Computed values

an AlTaO4(010)/SnO2(110) stack was studied in r2SCAN+rVV10, where its separation work equals 1.01 J m⁻², its minimum distance across the interface d_min equals 1.95 Å and its interface dipole (ID) equals 0.816 eV.

Pb5Se3SnTe3 in No. 156 was studied in TASK, where its effective mass of electrons equals 0.26 m_e.

Co2IrNb in No. 123 (biaxially strained by -0.8% in the (110) plane) was studied in HSEsol, where its lowest zone-center optical phonon frequency (negative if imaginary) equals 166.2 1/cm.

Ba5Ga2In3Sn in No. 187 was studied in r2SCAN meta-GGA, where its unscreened Drude plasma frequency ħω_p equals 1.92 eV, its smallest eigenvalue of the unscreened plasma frequency tensor equals 1.34 eV, its lowest volume plasmon energy E_p equals 9.89 eV, its solar absorptivity of the opaque material equals 48 %, its visible light transmission (VLT) through a 10 nm film equals 26 % and its bandwidth of hyperbolic dispersion equals 0.00 eV.

Within r2SCAN+U, Li4Cr3Ti5O16 in Cm is found to have a net spin moment of 0.0 μ_B/atom.

Within MACE-MPA-0 (machine-learned potential), Mn2Li3Au3 in Pmmm (remark: not the ground state) is found to have a bulk modulus B_0 of 65 GPa.

Ni9P5Sr in No. 194 was studied in r2SCAN meta-GGA, where its electric field gradient V_zz at Sr equals -1.03 ×10²¹ V/m², its asymmetry parameter of the electric field gradient at Sr equals 0.00, its Sr quadrupolar coupling constant C_Q (absolute value) equals 7.63 MHz and its highest-frequency Sr NQR line equals 1.27 MHz.

Ga3IrLa4 in No. 25 was studied in r2SCAN meta-GGA, where its D(E_F) equals 0.93 per eV per atom.